Computed values

We ran PBE0 on MgIrO4 [Cmmm] and found that its cell volume is 129.4 Å³ and its number of formula units Z is 2.
When Au$_7$Nb [Im$\bar{3}$m] is calculated with PET-OMAD-S (machine-learned potential), the unit cell volume is 273.6 Å³ and the number of formula units Z is 2.